| formula | space group | case | theory | remark | result |
|---|---|---|---|---|---|
| In5Sn2 | C2/m | - | PET-OMAD-S (machine-learned potential) | - | cell volume per atom 25.9 Å³/atom |
| LaSc3Ag2 | P4/mmm | - | r2SCAN | - | Vzz(La) -10.9 ×10²¹ V/m²; lanthanum electric field gradient (EFG) asymmetry parameter 0.00; magnitude of the La quadrupole coupling constant 54.3 MHz; highest nuclear quadrupole resonance frequency of lanthanum 11.6 MHz; Vzz(Ag) -1.23 ×10²¹ V/m²; silver electric field gradient (EFG) asymmetry parameter 0.00 |
| As₃Ga₂In₂P | P3m1, trigonal | pressurized to 4 GPa | HSE12s | - | calculated minimum direct energy gap 0.845 eV |
| Hf₂InNi₂Sb | Pm, monoclinic | - | r2SCAN | - | electron occupation of the 5d subshell per hafnium atom 3.1; DOS-weighted average of E − E_VBM over occupied Hf 5d states -2.32 eV; electron occupation of the 3d subshell per nickel atom 8.8; DOS-weighted average of E − E_VBM over occupied Ni 3d states -2.31 eV; electron occupation of the 5s subshell per indium atom 1.1; DOS-weighted average of E − E_VBM over occupied In 5s states -6.03 eV |
| α2-Ti₃Al(101̄0)/cubic CdSe(110) | - | - | r2SCAN+rVV10 with HSE06 band edges | this method failed a lab check: a barrier's change between two metals on one substrate | electron barrier height -0.230 eV; hole barrier height 1.62 eV |
| Ga₂NSc₆ | Fm3̄m, cubic | - | PBEsol | - | bulk modulus B0 86 GPa |
| CdZnSSe | Pmm2 | B substituting for Zn (site 2 of 3), 1 in 6 | RS-DDH | doubtful: a missing or small moment may come from starting with too little spin, or none | total spin moment per cell 0.000 μB; largest local spin magnetic moment μ_spin 0.000 μB |
| In3Se2S2 | C2/m | - | r2SCAN | - | magnetic moment 0.00 Bohr magnetons per atom |
| AuMgSc | P6₃/mmc, hexagonal | - | r2SCAN | - | average partial charge on scandium by Bader partitioning 1.56 e; average partial charge on magnesium by Bader partitioning 1.44 e; average partial charge on gold by Bader partitioning -2.98 e |
| Ag₂Ca | Cmcm, orthorhombic | - | r2SCAN | - | average atomic basin volume of calcium from Bader analysis 15.1 Å³; average atomic basin volume of silver from Bader analysis 26.6 Å³ |
| MnCoAl2 | P4/mmm | - | r2SCAN with spin–orbit coupling | - | Co orbital magnetic moment (spin quantization axis along a) 0.033 μB |
| Mg3Rh2AuIn3 | P-62m | - | r2SCAN | - | Rh 4d contribution to N(EF) in states per eV per Rh atom 0.69; Au 5d contribution to N(EF) in states per eV per Au atom 0.048; In 5s contribution to N(EF) in states per eV per In atom 0.076; In 5p contribution to N(EF) in states per eV per In atom 0.49 |
| Ga₃LaRu | Pm3̄m, cubic | - | r2SCAN | - | Vzz(La) 13.1 ×10²¹ V/m²; lanthanum electric field gradient (EFG) asymmetry parameter 0.00; magnitude of the La quadrupole coupling constant 65.3 MHz; highest nuclear quadrupole resonance frequency of lanthanum 14.0 MHz; Vzz(Ru) 2.38 ×10²¹ V/m²; ruthenium electric field gradient (EFG) asymmetry parameter 0.00 |
| CaMn₂O₁₄P₄ | P1, triclinic | - | r2SCAN+U | - | paramagnetic Curie–Weiss temperature 13 K |
| Lu2Ti4O11 | C2/c | Lu vacancy | r2SCAN with HSE06 band edges | further charges may be stable | number of unpaired spins in charge state +3 0.00; number of unpaired spins in charge state +2 1; number of unpaired spins in charge state +1 2; number of unpaired spins in charge state -3 0.00 |
| Ag₃Bi₃NpS₈ | R3̄m, rhombohedral | - | r2SCAN | - | magnetic moment 0.20 Bohr magnetons per atom |